Calculated properties

formula	symmetry	functional	remark	result
rhombohedral NaLi5Sb2	R-3m, #166	DFT-r2SCAN	-	cell volume V (hexagonal axes) 447.8 Å³; number of formula units Z 3; volume per atom 18.66 Å³
tetragonal Ta2Ru3	I4/mmm, #139	DFT-r2SCAN	-	cell volume V (10 atoms) 156.8 Å³
triclinic Cs2NiPt3Ge4	P1, #1	DFT-r2SCAN	-	cell volume V 233.4 Å³; number of formula units Z 1
triclinic NiU3O10	P-1, #2	r2SCAN+U	-	cell volume V (Z = 1) 201.6 Å³
trigonal NaBi3S2	P-3m1, #164	DFT-r2SCAN	-	cell volume V 164.9 Å³; number of formula units Z 1
tetragonal BaHfPb2O6	P4mm, #99	DFT-PBEsol	-	cell volume V 149.3 Å³; number of formula units Z 1
cubic iron	Fm-3m, #225	DFT-PBEsol	doubtful	cell volume V (4 atoms) 39.38 Å³
Ba4SiP4	P-43n	LAK	-	cell volume V (Z = 8) 2287 Å³; volume per atom 31.77 Å³
tetragonal MgSnP2	I-42d, #122	MACE-MPA-0 (machine-learned potential)	-	cell volume V 402.6 Å³; number of formula units Z 4
tetragonal Pd2AuIn	P4/mmm, #123	DFT (LDA)	-	cell volume V 63.43 Å³; number of atoms in the cell 4
tetragonal tungsten disilicide	I4/mmm, #139	DFT-PBEsol	-	cell volume V 80.28 Å³; number of formula units Z 2; volume per atom 13.38 Å³
orthorhombic tin monosulfide	Pnma, #62	MACE-MPA-0 (machine-learned potential)	-	cell volume V (8 atoms) 209.2 Å³
cubic Sc2PtZn	Fm-3m, #225	DFT-PBE	-	cell volume V 292.7 Å³; number of atoms in the cell 16; volume per atom 18.29 Å³
hexagonal PdTa3S6	P63/mcm, #193	DFT-r2SCAN	-	cell volume V 365.4 Å³; number of atoms in the cell 20; volume per atom 18.27 Å³
tetragonal Fe2IrAl3	P4/mmm, #123	DFT-PBEsol	-	cell volume V 72.68 Å³; number of atoms in the cell 6
ZnV2O6	P-1	DFT-r2SCAN	-	cell volume V (27 atoms) 300.8 Å³
orthorhombic dicopper tin trisulfide	Imm2, #44	DFT-PBEsol	-	cell volume V (Z = 2) 234.3 Å³
tetragonal Sr2AsNbO6	P4/mmm, #123	SevenNet-l3i5 (machine-learned potential)	-	cell volume V 136.2 Å³; number of atoms in the cell 10
tetragonal PbCd16Zn15Se32	I-4m2, #119	HSEsol	-	cell volume V (128 atoms) 3252 Å³
Ta4AlC3	P63/mmc	MACE-MPA-0 (machine-learned potential)	-	cell volume V (Z = 2) 202.6 Å³; volume per atom 12.66 Å³
cubic OsRhAl2	Fm-3m, #225	DFT-PBE	-	cell volume V 219.4 Å³; number of formula units Z 4
Cu4Zn3Ga	P4/mmm	DFT-r2SCAN	-	cell volume V (8 atoms) 100.7 Å³
tetragonal BaAl4Ge2Si	P4/mmm, #123	SevenNet-l3i5 (machine-learned potential)	doubtful: it relaxed to a cell whose proportions differ from the given one's by over 8%	cell volume V (8 atoms) 180.2 Å³
monoclinic GeBiF5	C2/c, #15	DFT-r2SCAN	-	cell volume V (28 atoms) 525.5 Å³
Ga2NP	P-6m2	rev-vdW-DF2	-	cell volume V 81.09 Å³; number of formula units Z 1
trigonal Ga4Te2SeS	P3m1, #156	PET-OMat-S+D3(BJ) (machine-learned potential)	-	cell volume V 211.3 Å³; number of atoms in the cell 8; volume per atom 26.42 Å³
trigonal Sn2Ge5Si5	P3m1, #156	DFT (LDA)	-	cell volume V 270.1 Å³; number of formula units Z 1
monoclinic Cu2SiTe3	Cc, #9	DFT-r2SCAN	-	cell volume V 623.8 Å³; number of formula units Z 4
monoclinic ordered NbAs0.5P0.5	Pc, #7	DFT-PBEsol	-	cell volume V 130.7 Å³; number of atoms in the cell 8
β-cristobalite silica	I-42d, #122	PET-OMAD-S+D3(BJ) (machine-learned potential)	-	cell volume V 173.2 Å³; number of formula units Z 4
tetragonal ordered AlSb0.5As0.5	I-42d, #122	r2SCAN+rVV10	-	cell volume V 412.2 Å³; number of atoms in the cell 16
trigonal YGa4AlN6	P3m1, #156	WC	-	cell volume V (12 atoms) 149.8 Å³